Computed values

ZnCaO2 (No. 115) by PET-OMAD-S (machine-learned potential) => cell volume V 51.70 Å³, number of formula units Z 1, volume per atom 12.93 Å³